1. θ-aluminum(III) oxide in C2/m: MACE-MPA-0+D3(BJ) (machine-learned potential) unit cell volume (Z = 4) 189.5 Å³